First-principles data

With GGA-PBE, we obtain for In₂SbAs [P4̄m2] a volume of the unit cell of 132.0 Å³ and a number of formula units Z of 1.

With r²SCAN, we obtain for Y₂Ag₃Au [P4mm] a volume of the unit cell of 126.8 Å³, a number of atoms in the cell of 6 and a volume per atom of 21.14 Å³.

Calculations on SrRh₂(P₂O₇)₂ [P1̄] with r²SCAN yield a volume of the unit cell (Z = 1) of 252.0 Å³ and a volume per atom of 12.00 Å³.

With r²SCAN, we obtain for Cs₂SrPbF₆ [Fm3̄m] a volume of the unit cell (40 atoms) of 884.8 Å³.

With AM05, we obtain for CaCu₂O₄ [I4₁/a] a volume of the unit cell of 306.2 Å³ and a number of atoms in the cell of 28.

With HISS, we obtain for Mn2ReCdGe2 [Cccm] a volume of the unit cell of 455.8 Å³, a number of atoms in the cell of 24 and a volume per atom of 18.99 Å³.

With GGA-PBEsol, we obtain for Co₄Ag [R3̄m] a volume of the unit cell (hexagonal axes, Z = 3) of 177.0 Å³.

With r²SCAN, we obtain for Y2Os2I [P-6m2] a volume of the unit cell of 133.9 Å³ and a number of formula units Z of 1.